r2SCAN+rVV10 run on MgMnIn4Se8 (space group R3m) (remark: may be too low, without LO-TO splitting) finished: highest phonon frequency = 298 cm-1
r2SCAN+rVV10 run on In2ZrCl6 (space group P-31m), under 3 GPa finished: calculated smallest direct gap = 1.784 eV
r2SCAN with HSE06 band edges run on Sr2Bi2O2Se3 (space group C2/m), V(Se) defect, 4i, frac. coords. 0.37 0 0.29, growth conditions minimizing the defect's E_form (remark: further charges may be stable) finished: formation energy with Fermi level in mid gap = 1.28 eV
r2SCAN meta-GGA run on KNa3B32P36 (space group P-4m2) finished: magnetic moment = 0.0 μB/atom
r2SCAN with HSE06 band edges run on Zn2SiO4 (space group I-42d), interstitial Zn, in the growth that favours it most (remark: further charges may be stable) finished: formation energy with Fermi level at valence band top (charge +2) = -3.44 eV, formation energy with Fermi level at valence band top (charge 0) = 4.49 eV
r2SCAN+rVV10 run on C11H12O3 (space group C2) finished: energy above hull = 213 meV/atom, cohesive energy = 4.90 eV/atom, density = 1.47 g/cm³
r2SCAN meta-GGA run on Hf2Mn3Si (space group R-3m) finished: formation energy = -0.4 eV/atom
r2SCAN+rVV10 with HSE06 band edges run on Pmmn CrSBr(001)/I-42d AgAlS2(101) interface finished: valence offset (film less substrate) = -0.29 eV, conduction offset (film less substrate) = -1.75 eV